First-principles data

According to r²SCAN+U, FeAu$_{2}$RhO$_{4}$ (space group P2/m, monoclinic) has a net magnetic moment per formula unit of 0.00 μB.
At the HSE level, CoPtAl$_{2}$ (space group P2$_{1}$, monoclinic) (remark: another spin order may be lower) shows a net magnetic moment per formula unit of 1.15 μB.
At the r²SCAN+U level, MgTiVO4 (space group P4122) shows a net magnetic moment per formula unit of 0.00 μB.
According to r²SCAN+U, Mn$_{2}$AlO$_{2}$F$_{3}$ (space group P-4m2, tetragonal) has a net magnetic moment per formula unit of 0.00 μB.
According to GGA-PBEsol, ZnBe$_{2}$N$_{2}$ (space group I4/mmm, tetragonal) has a net magnetic moment per formula unit of 0.00 μB.
At the r²SCAN level, B2 GdAg (remark: other calculations of this phase find no net moment) shows a net magnetic moment per formula unit of 7.62 μB.
According to r²SCAN, Y$_{4}$B (space group P2$_{1}$/m, monoclinic) (remark: the magnetic order is undecided) has a net magnetic moment per formula unit of 1.40 μB.
According to r²SCAN+U, LuMnF7 (space group P21/m) has a net magnetic moment per formula unit of 0.00 μB.
At the GGA-PBEsol level, PbSc3N2 (space group P63/mmc) shows a net magnetic moment per formula unit of 0.00 μB.
At the r²SCAN+U level, FeTiB2O6 (space group P1) shows a net magnetic moment per formula unit of 0.00 μB.
At the rVV10 level, NbVMo$_{2}$Se$_{8}$ (space group Pmm2, orthorhombic) (remark: another spin order may be lower) shows a net magnetic moment per formula unit of 0.65 μB.
At the r²SCAN level, PaO(BO$_{3}$) (space group P-1, triclinic) shows a net magnetic moment per formula unit of 0.00 μB.